First-principles data

Fe$_{5}$Pb (space group P-3m1, No. 164) / SCAN (remark: another spin order may be lower) / magnetic moment per formula unit: 13.42 μB
Na$_{2}$CrTe$_{2}$ (space group Immm, No. 71) / r²SCAN / magnetic moment per formula unit: 0.00 μB
SrRuO3(O2) (space group P-1) / r²SCAN+U / magnetic moment per formula unit: 0.00 μB
Ti$_{3}$Cr$_{2}$Si$_{2}$C$_{7}$ (space group R3m, No. 160) / r²SCAN (remark: another spin order may be lower) / magnetic moment per formula unit: 3.94 μB
C$_{4}$H$_{12}$Br$_{2}$CuN$_{20}$ (space group P4nc, No. 104) / HSE06+D3(BJ) (remark: another spin order may be lower) / magnetic moment per formula unit: 1.00 μB
Hf$_{2}$Zr$_{2}$Ir$_{2}$CoNi (space group P-4m2, No. 115) / HSE06 (remark: another spin order may be lower) / magnetic moment per formula unit: 2.07 μB
Cd(SH)Br (space group P6$_{3}$mc, No. 186) / r²SCAN+rVV10 / magnetic moment per formula unit: 0.00 μB
Sc$_{3}$NiAlSi$_{4}$ (space group Cmmm, No. 65) / r²SCAN / magnetic moment per formula unit: 0.00 μB
ZrTa2N4 (space group Cmcm) / r²SCAN / magnetic moment per formula unit: 0.00 μB
LiCuZnTe$_{2}$ (space group R3m, No. 160) / HSE06 / magnetic moment per formula unit: 0.00 μB
Mg$_{2}$PtSb (space group Fm-3m, No. 225) / r²SCAN / magnetic moment per formula unit: 0.00 μB
A15 trivanadium silicide / PBEsol / magnetic moment per formula unit: 0.00 μB
Rb$_{4}$MgCl$_{6}$ (space group R-3c, No. 167) / r²SCAN+rVV10 / magnetic moment per formula unit: 0.00 μB
Hf$_{9}$N$_{8}$Te$_{8}$ (space group R-3m, No. 166) / r²SCAN / magnetic moment per formula unit: 0.00 μB
LiMoAsO$_{4}$F$_{2}$ (space group P2$_{1}$2$_{1}$2, No. 18) / r²SCAN+rVV10 / magnetic moment per formula unit: 0.00 μB
Eu4La4Sb3As (space group Amm2) / r²SCAN (remark: another spin order may be lower) / magnetic moment per formula unit: 30.36 μB